Within Boltzmann equation in the hybrid HSE06, tetragonal AlInCu2S4 in I-4, #82 (temperature: 300) is found to have a direction-averaged lattice thermal conductivity κ_lat at 300 K from the HSE06 phonon BTE of 6.00 W/(m·K), a min. principal κL (300 K, BTE, HSE06) of 5.98 W/(m·K), a ratio of maximum to minimum directional lattice thermal conductivity at 300 K from the Boltzmann transport equation with HSE06 of 1.01, a phonon ⟨Γ/ω⟩ at 300 K (HSE06, BTE) of 3.56 % and a coherence fraction κC/κL at 300 K (HSE06, BTE) of 2.13 %. Within Boltzmann equation in the hybrid HSE06, monoclinic TaHfAgSrO6 in P2_1, #4 (temperature: 300) is found to have a direction-averaged lattice thermal conductivity κ_lat at 300 K from the HSE06 phonon BTE of 2.38 W/(m·K), a min. principal κL (300 K, BTE, HSE06) of 1.81 W/(m·K), a ratio of maximum to minimum directional lattice thermal conductivity at 300 K from the Boltzmann transport equation with HSE06 of 1.50, a mean phonon Γ/ω (HSE06, 300 K) of 4.0 % and a coherence fraction κC/κL at 300 K (HSE06, BTE) of 27.44 %.